{"compound": "Mg3Zn7Ga2", "space_group": "R-3m", "method": "DFT-r2SCAN", "electrons per atom (filled shells, Zn 3d)": 10, "band centre from the Fermi level (filled shells, Zn 3d) [eV]": -8.10, "electrons per atom (filled shells, Ga 4s)": 1.5, "band centre from the Fermi level (filled shells, Ga 4s) [eV]": -6.75, "electrons per atom (filled shells, Ga 4p)": 3.2, "band centre from the Fermi level (filled shells, Ga 4p) [eV]": -4.12}
{"compound": "ErZrSb", "space_group": "I4/mmm", "method": "DFT-r2SCAN", "electrons per atom (filled shells, Sb 5p)": 3.7, "band centre from the Fermi level (filled shells, Sb 5p) [eV]": -3.35}
{"compound": "LiMgPS4", "space_group": "I-4", "method": "DFT-r2SCAN", "electrons per atom (filled shells, P 3p)": 2.8, "electrons per atom (filled shells, S 3p)": 4.8, "band centre from the valence band top (filled shells, S 3p) [eV]": -1.95}
{"compound": "Sr2TiRh4As3", "space_group": "P-4m2", "method": "DFT-r2SCAN", "electrons per atom (filled shells, Ti 3d)": 2.8, "band centre from the Fermi level (filled shells, Ti 3d) [eV]": -2.20, "electrons per atom (filled shells, Rh 4d)": 8.5, "band centre from the Fermi level (filled shells, Rh 4d) [eV]": -2.85, "electrons per atom (filled shells, As 4s)": 1.6, "band centre from the Fermi level (filled shells, As 4s) [eV]": -11.93}
{"compound": "monoclinic C4H8CuN2O4", "space_group": "No. 14", "method": "r2SCAN+rVV10", "electrons per atom (filled shells, C 2p)": 2.2, "band centre from the valence band top (filled shells, C 2p) [eV]": -6.30, "electrons per atom (filled shells, O 2p)": 4.7, "band centre from the valence band top (filled shells, O 2p) [eV]": -4.07}
{"compound": "tetragonal lanthanum rhodium germanide La8RhGe5", "space_group": "No. 82", "method": "DFT-r2SCAN", "electrons per atom (filled shells, Ge 4s)": 1.4, "band centre from the Fermi level (filled shells, Ge 4s) [eV]": -7.54, "electrons per atom (filled shells, Ge 4p)": 3.0, "band centre from the Fermi level (filled shells, Ge 4p) [eV]": -1.34}
{"compound": "tetragonal Ir2CrGa intermetallic", "space_group": "No. 139", "method": "DFT-r2SCAN", "electrons per atom (filled shells, Ir 5d)": 8.0, "band centre from the Fermi level (filled shells, Ir 5d) [eV]": -3.21, "electrons per atom (filled shells, Cr 3d)": 4.9, "band centre from the Fermi level (filled shells, Cr 3d) [eV]": -2.36, "electrons per atom (filled shells, Ga 4s)": 1.2, "band centre from the Fermi level (filled shells, Ga 4s) [eV]": -7.69}
{"compound": "orthorhombic cesium lithium cobalt oxide Cs2LiCoO4", "space_group": "No. 70", "method": "r2SCAN+U", "electrons per atom (filled shells, Cs 5p)": 5.9, "band centre from the valence band top (filled shells, Cs 5p) [eV]": -7.24, "electrons per atom (filled shells, Co 3d)": 6.7, "band centre from the valence band top (filled shells, Co 3d) [eV]": -4.86, "electrons per atom (filled shells, O 2p)": 5.0, "band centre from the valence band top (filled shells, O 2p) [eV]": -1.94}
{"compound": "orthorhombic ScCo5Ga7 intermetallic", "space_group": "No. 44", "method": "DFT-r2SCAN", "electrons per atom (filled shells, Ga 4p)": 2.3, "band centre from the Fermi level (filled shells, Ga 4p) [eV]": -4.20}
{"compound": "monoclinic Ca6AsP2N", "space_group": "No. 14", "method": "DFT-r2SCAN", "electrons per atom (filled shells, N 2p)": 4.9, "band centre from the valence band top (filled shells, N 2p) [eV]": -1.36}
{"compound": "monoclinic rhenium silicide Re4Si7", "space_group": "No. 8", "method": "DFT-r2SCAN", "electrons per atom (filled shells, Re 5d)": 6.3, "band centre from the valence band top (filled shells, Re 5d) [eV]": -3.43, "electrons per atom (filled shells, Si 3p)": 2.7, "band centre from the valence band top (filled shells, Si 3p) [eV]": -5.16}
{"compound": "trigonal scandium zirconium nitride Sc2ZrN3", "space_group": "No. 164", "method": "DFT-r2SCAN", "electrons per atom (filled shells, Sc 3d)": 1.5, "band centre from the Fermi level (filled shells, Sc 3d) [eV]": -3.96, "electrons per atom (filled shells, Zr 4d)": 2.3, "band centre from the Fermi level (filled shells, Zr 4d) [eV]": -4.43, "electrons per atom (filled shells, N 2p)": 4.2, "band centre from the Fermi level (filled shells, N 2p) [eV]": -4.36}
{"compound": "tetragonal Ba2AgCuS2F2", "space_group": "No. 115", "method": "DFT-r2SCAN", "electrons per atom (filled shells, S 3p)": 5.1, "band centre from the valence band top (filled shells, S 3p) [eV]": -2.90, "electrons per atom (filled shells, F 2p)": 5.7, "band centre from the valence band top (filled shells, F 2p) [eV]": -5.15}
{"compound": "tetragonal YCo2Ga2 intermetallic", "space_group": "No. 129", "method": "DFT-r2SCAN", "electrons per atom (filled shells, Ga 4p)": 2.4, "band centre from the Fermi level (filled shells, Ga 4p) [eV]": -2.92}
{"compound": "orthorhombic CoPt intermetallic", "space_group": "No. 51", "method": "DFT-r2SCAN", "electrons per atom (filled shells, Co 3d)": 7.6, "band centre from the Fermi level (filled shells, Co 3d) [eV]": -3.01, "electrons per atom (filled shells, Pt 5d)": 9.0, "band centre from the Fermi level (filled shells, Pt 5d) [eV]": -3.87}
{"compound": "tetragonal Zr3FeRu2 intermetallic", "space_group": "No. 123", "method": "DFT-r2SCAN", "electrons per atom (filled shells, Zr 4d)": 3.0, "band centre from the Fermi level (filled shells, Zr 4d) [eV]": -2.60, "electrons per atom (filled shells, Fe 3d)": 6.9, "band centre from the Fermi level (filled shells, Fe 3d) [eV]": -1.65, "electrons per atom (filled shells, Ru 4d)": 7.4, "band centre from the Fermi level (filled shells, Ru 4d) [eV]": -2.68}